We ran TPSS on ZrRh2Li (space group No. 123) (+3.6% [110]/[001] shear strain) and found that its DOS near E_F (about ±0.2 eV) is 0.456 states/eV per atom, its average Fermi velocity is 5.050 10⁵ m/s, its energy difference ΔE with respect to the unstrained lattice is 4.415 meV per atom and its τ is 2.628 GPa. We ran PBEsol, with the gap widened to HSE06's on B3 MgSe and found that its electronic part of the relative permittivity after widening the bandgap to that of HSE06 is 4.2 and its static relative permittivity ε_r with the bandgap opened to match HSE06 is 6.5. We ran r2SCAN+rVV10 shifted to the HSE06 gap on C12H11N3O4 (space group No. 4) and found that its RI (long-wavelength limit) is 1.82, its optical dielectric constant is 3.30, its index of refraction at 589 nm is 1.89, its long-wavelength birefringence is 0.344, its optical birefringence at 589 nm is 0.379 and its energy at which direct absorption first reaches 1 per micrometre is 2.83 eV. We ran SCAN0 on SrAl2P2 (space group No. 194) and found that its calculated minimum vertical band gap is 2.855 eV and its median ħω of optical transitions is 5.560 eV. When Y3Ni8Ir (space group No. 166) is calculated with r²SCAN, the shortest Ni–Ni distance is 2.41 Å, the Ni–Ir nearest-neighbor distance is 2.60 Å and the Y–Ni nearest-neighbor distance is 2.85 Å. When Gd/In2AsP(001) is calculated with r²SCAN, the interface energy is -3.75 J/m^2. We ran GGA-PBEsol on Sc4N3 (space group No. 139) and found that its DOS near E_F (about ±0.2 eV) is 0.333 states/eV per atom, its Hill shear modulus is 127.8 GPa, its isotropic Young's modulus in the Voigt–Reuss–Hill (VRH) scheme is 306.4 GPa, its elastic tensor component C11 is 346.3 GPa, its elastic tensor component C12 is 82.12 GPa and its elastic tensor component C13 is 82.87 GPa. When FeTe3O7Br (space group No. 14) is calculated with r2SCAN+U shifted to the HSE06 gap, the energy at which direct absorption first reaches 1 per micrometre is 3.00 eV, the calculated energy difference ΔE (absorption onset minus band gap) is 0.18 eV, the energy at which direct absorption first reaches 10 per micrometre is 3.75 eV, the direct contribution to the absorption coefficient at 589 nm is 0.00 per μm and the theoretical maximum power conversion efficiency of a 0.5 μm thick solar cell from direct absorption is 4.8 %.